First-principles data

Compound; Space group; Theory; Result
P₂Sc₃; Pnma, #62; r2SCAN meta-GGA; "a-axis resistivity at 300 K 120 μΩ-cm; ρ (I ∥ b) at 300 K 34 μΩ-cm; electrical resistivity along the c axis at 300 K 130 μΩ-cm"
Ti2Ta2In; I4/mmm; PBEsol+SOC; "a-axis resistivity at 300 K 21 μΩ-cm; electrical resistivity along the c axis at 300 K 170 μΩ-cm"
Ca₂PdPt₂; Immm, #71; PBEsol+SOC; "a-axis resistivity at 300 K 15 μΩ-cm; ρ (I ∥ b) at 300 K 15 μΩ-cm; electrical resistivity along the c axis at 300 K 23 μΩ-cm"
P₃Pd₇ScSr₂; I4̄m2, #119; r2SCAN meta-GGA; "a-axis resistivity at 300 K 28 μΩ-cm; electrical resistivity along the c axis at 300 K 220 μΩ-cm"
Sc2Ni2Sn; P4/mbm; PBEsol+SOC; "a-axis resistivity at 300 K 43 μΩ-cm; electrical resistivity along the c axis at 300 K 15 μΩ-cm"
In₃Rh; P4₂/mnm, #136; r2SCAN meta-GGA; "a-axis resistivity at 300 K 81 μΩ-cm; electrical resistivity along the c axis at 300 K 57 μΩ-cm"
InIrRuY₂; Imm2, #44; PBEsol+SOC; "a-axis resistivity at 300 K 52 μΩ-cm; ρ (I ∥ b) at 300 K 48 μΩ-cm; electrical resistivity along the c axis at 300 K 55 μΩ-cm"
MgPd5Zn2; I4/mmm; r2SCAN meta-GGA; "a-axis resistivity at 300 K 6.9 μΩ-cm; electrical resistivity along the c axis at 300 K 8.8 μΩ-cm"
BiCa; P6₃/mmc, #194; PBEsol+SOC; "a-axis resistivity at 300 K 120 μΩ-cm; electrical resistivity along the c axis at 300 K 6.7 μΩ-cm"